First-principles data

Q: What does r²SCAN give for a (31-42)-oriented surface of β-B3Ba3O9Y (top layer Ba (out of Ba3B3O4), then O, a half layer of O, a half layer of O, Ba2B3O4 (out of Ba3B3O4) and O)?
A: The outward relaxation of surface Ba atoms relative to the slab center is -0.22 Å.

Task: estimate the r²SCAN result for a (01-18)-oriented surface of 3R-copper aluminum oxide (top layer O, then CuAl).
Answer: outward relaxation of surface O atoms relative to the slab center -0.03 Å

Task: estimate the r²SCAN result for the (001) surface of Ti2NbSi6 (C222) (ending in TiSi2 over NbSi2).
Answer: outward relaxation of surface Ti atoms relative to the slab center 0.03 Å and outward relaxation of surface Si atoms relative to the slab center -0.02 Å

Task: estimate the r²SCAN result for a (116)-oriented surface of tetragonal Ge2MgPt7 (I4/mmm) (top layer 2 Pt, then Ge).
Answer: outward relaxation of surface Pt atoms relative to the slab center -0.16 Å

Task: estimate the r²SCAN+rVV10 result for a (100)-oriented surface of monoclinic CuMnTe4 (P2/m) (top layer Te, then Te and CuMn).
Answer: outward relaxation of surface Te atoms relative to the slab center 0.07 Å

Q: What does r²SCAN give for the (10-14) surface of CaZn(CO3)2 (R-3) (ending in O over O and C)?
A: The outward relaxation of surface O atoms relative to the slab center is -0.14 Å.

Q: What does r²SCAN give for a (111)-oriented surface of cubic dizirconium carbide (Fd-3m) (top layer a half layer of C, then 4 Zr)?
A: The outward relaxation of surface C atoms relative to the slab center is -0.33 Å.

Task: estimate the r²SCAN result for a (30-2)-oriented surface of monoclinic NbO5Ta (P2_1/c) (top layer a half layer of O, then a half layer of O and NbO).
Answer: outward relaxation of surface O atoms relative to the slab center 1.06 Å

Task: estimate the r²SCAN result for a (111)-oriented surface of cubic In2OY6 (Fm-3m) (top layer a half layer of O, then Y3In).
Answer: outward relaxation of surface O atoms relative to the slab center -0.52 Å

Task: estimate the r²SCAN result for a (101)-oriented surface of tetragonal AlFe5Ti4 (P4/mmm) (top layer TiFe, then TiFe and FeAl).
Answer: outward relaxation of surface Ti atoms relative to the slab center -0.07 Å and outward relaxation of surface Fe atoms relative to the slab center -0.18 Å

Task: estimate the r²SCAN result for the (100) surface of MnP-type IrSi (Pnma) (ending in Si over 2 Ir).
Answer: outward relaxation of surface Si atoms relative to the slab center -0.18 Å

Task: estimate the r²SCAN result for a (10-10)-oriented surface of trigonal barium cadmium tantalate (Ba3CdTa2O9) (P-3m1) (top layer a half layer of BaCdO, then 2 O).
Answer: outward relaxation of surface O atoms relative to the slab center -0.39 Å, outward relaxation of surface Cd atoms relative to the slab center -0.39 Å and outward relaxation of surface Ba atoms relative to the slab center -0.12 Å

Q: What does r²SCAN give for a (10-10)-oriented surface of hexagonal F14Sr4Zn3 (P-62m) (top layer Zn, then 2 F)?
A: The outward relaxation of surface Zn atoms relative to the slab center is -0.54 Å.

Task: estimate the r²SCAN result for a (10-10)-oriented surface of hexagonal Al3Co2CuZr3 (P-62m) (top layer a half layer of ZrCuAl, then Al).
Answer: outward relaxation of surface Cu atoms relative to the slab center -0.09 Å, outward relaxation of surface Al atoms relative to the slab center 0.04 Å and outward relaxation of surface Zr atoms relative to the slab center -0.25 Å

Q: What does r²SCAN give for a (001)-oriented surface of monoclinic Nb2O7Sn2 (C2/m) (top layer a half layer of Sn, then O)?
A: The outward relaxation of surface Sn atoms relative to the slab center is -0.30 Å.

Q: What does r²SCAN give for a (001)-oriented surface of orthorhombic MgPdSr (Pnma) (top layer Sr, then Pd)?
A: The outward relaxation of surface Sr atoms relative to the slab center is 0.09 Å.